Calculated properties

Task: estimate the PET-OMAD-S (machine-learned potential) result for calcium gold arsenide (CaAuAs) in F-43m, cubic.
Answer: heat of formation -0.71 eV/atom

Task: estimate the anisotropic Eliashberg theory in PBEsol result for La2Yb in Immm.
Answer: critical temperature within the anisotropic Migdal–Eliashberg formalism 5.0 K

Task: estimate the r2SCAN result for RbAlF4 in P4/mbm.
Answer: heat of formation -3.65 eV/atom

Experiment gives Si (Fd-3m) a linear thermal expansion coefficient of 2.5 10⁻⁶/K (diamond, 300 K).
Task: estimate the PBEsol result for diamond cubic elemental silicon in Fd-3m, cubic (remark: doubtful).
Answer: αV/3 (300 K) 2.413 ×10⁻⁶ K⁻¹

Task: estimate the HSE06 result for thallium lutetium selenide (TlLuSe2) in R-3m, rhombohedral.
Answer: calculated VBM–CBM gap 1.46 eV

Task: estimate the GW (G0W0@r2SCAN) result for Nb2Cs2OSe5 in P2_1, monoclinic (start: r²SCAN).
Answer: calculated VBM–CBM gap 1.98 eV

Q: What does r2SCAN give for SiO2: α-quartz with 1 N and 1 O added, in charge state −2, structure c84ff1?
A: The energy relative to the starting structure is -0.73 eV.

Task: estimate the r2SCAN with independent particles and HSE06's gap, where absorption reaches 1 per μm result for strontium tungsten nitride (Sr3WN4) in P-42_1c, tetragonal (remark: by direct transitions alone, 0.18 eV above the indirect gap).
Answer: absorption onset (α = 1 μm⁻¹) 3.39 eV

Q: What does r2SCAN+D3 give for AuTeI in P21/c?
A: The ρ is 7.57 g/cm3 and the signed distance to the hull of all other phases (positive above) is -30 meV per atom.

Task: estimate the PW91 result for diamond-cubic germanium in Fd-3m, cubic (+1.5% biaxial strain parallel to (001), zero out-of-plane strain).
Answer: energy difference ΔE with respect to the unstrained lattice 4.382 meV per atom and average of the two in-plane principal stresses (tension taken as positive) 1.953 GPa

In the lab, LiPO3 (monoclinic, P2/c) shows a density of 2.461 g/cm³.
Q: What does r2SCAN give for lithium metaphosphate (LiPO3) in Cc, monoclinic?
A: The ρ is 2.08 g/cm3, the signed distance to the hull of all other phases (positive above) is 19 meV per atom and the atomisation energy per atom is 5.14 eV/atom.

Task: estimate the PBEsol result for D022 niobium trialuminide (uniaxial [110] strain of +2%, laterally clamped).
Answer: electronic density of states near the Fermi level (within about 0.2 eV) 0.135 states/eV per atom, intraband plasma frequency ωp (isotropic average) 1.610 eV, ⟨ρλ⟩ (orientational average) 68.69 10⁻¹⁶ Ω m², energy difference ΔE with respect to the unstrained lattice 5.961 meV per atom and uniaxial stress (+ tensile, − compressive) 5.912 GPa